First-principles data

Q: What does DFT-LDA give for the (1 1 0) facet of BaFe2S3 (Cmcm) (film thickness 19.8 Å) (remark: doubtful)?
A: The vacuum work function is 3.31 eV.

Q: What does DFT (r2SCAN) give for Cd4Pt (Im-3m)?
A: The density ρ is 8.87 g/cc, the cohesive energy (E_coh) is 2.26 eV/atom and the DOS at E_F is 0.23 per eV per atom.